Calculated properties

[DFT (r2SCAN)] magnesium gallium vanadium nitride (Mg2GaVN4) [Pmn2_1]: bulk modulus = 156 GPa
[r2SCAN with spin–orbit coupling] intermetallic Fe2NiPt4Cu [P4mm]: orbital moments (spins along c, Ni) = 0.056 μB